Computed values

Tl2NiI6 (space group C2/m) | DFT (r2SCAN) | average local spin moment of nickel inside atom-centered spheres 0.41 Bohr magnetons